Simulation summary

PbGeP2 (I-42d) by PET-OMat-S (machine-learned potential) -> unit cell volume (Z = 4) 397.2 Å³, volume per atom 24.83 Å³
Pd2Au3Ag (C2/m) by PET-OMAD-S (machine-learned potential) -> volume of the unit cell (Z = 2) 192.2 Å³
cubic K2TeCl6 (Fm-3m) by PET-OMat-S (machine-learned potential) -> cell volume V (36 atoms) 1119 Å³
ScPd5Sb (P4/mmm) by HSE12s+SOC -> cell volume V 119.3 Å³, number of formula units Z 1